DFT results

At the DFT-PBEsol level, Mg₂HfTiP₄ in P-1 shows a unit cell volume of 140.1 Å³, a number of formula units Z of 1 and a volume per atom of 17.51 Å³.